First-principles data

Within LDA, NiZnNI (space group R3m, no. 160) (remark: another spin order may be lower) is found to have a total magnetization per formula unit of 1.59 μ_B. Within r²SCAN, Mg4Ir6PtAs6 (space group Im-3m, no. 229) is found to have a total magnetization per formula unit of 0.00 μ_B. NbNBr (space group Pmmn) was studied in r2SCAN+D3, where its total magnetization per formula unit equals 0.00 μ_B. (AsCl3)(AsOCl3) (space group Cm, no. 8) was studied in r2SCAN+rVV10, where its total magnetization per formula unit equals 0.00 μ_B. Tb3Ga2 (space group I4/mcm) was studied in r²SCAN (remark: 4f moments left out), where its total magnetization per formula unit equals 0.22 μ_B. GdPb3 (space group Pm-3m, no. 221) was studied in r²SCAN, where its total magnetization per formula unit equals 0.00 μ_B. CrCl2 (space group Pnnm) was studied in r2SCAN+D4 (remark: in its own antiferromagnetic order), where its total magnetization per formula unit equals 0.00 μ_B. Within PBEsol, Ti2WPd (space group Fm-3m, no. 225) is found to have a total magnetization per formula unit of 0.00 μ_B. Within r²SCAN, K6NpO6 (space group R-3, no. 148) is found to have a total magnetization per formula unit of 1.00 μ_B. Within r²SCAN, Pt2NiAl (space group P4/mmm, no. 123) is found to have a total magnetization per formula unit of 0.86 μ_B. Within r2SCANh, Ba24ThZr2RuO32 (space group P4/mmm, no. 123) (remark: the magnetic order is undecided) is found to have a total magnetization per formula unit of 4.00 μ_B. Mn2CrOsO6 (space group R3) was studied in r2SCAN+U, where its total magnetization per formula unit equals 10.0 μ_B. Within r²SCAN, skutterudite EuFe4P12 is found to have a total magnetization per formula unit of 5.21 μ_B. Sr2GeO3Se (space group Cmc2_1, no. 36) was studied in r2SCAN+rVV10, where its total magnetization per formula unit equals 0.00 μ_B. Within LDA, CuCo3Al2 (space group P4/mmm) (remark: another spin order may be lower) is found to have a total magnetization per formula unit of 0.78 μ_B. Ca23YW7AtO48 (space group P-1, no. 2) was studied in r2SCANh, where its total magnetization per formula unit equals 0.00 μ_B.